Simulation summary

DFT (r2SCAN) predicts that Y2IrAl8 (space group No. 123) has an average interband dielectric loss factor ε″ over the 800–2500 nm band of 26.